r2SCAN+rVV10 gives triclinic AgAsRb2S4 in P-1 an energy above hull of 0.0 meV/atom, a cohesive energy of 3.29 eV/atom and a density of 3.65 g/cm³.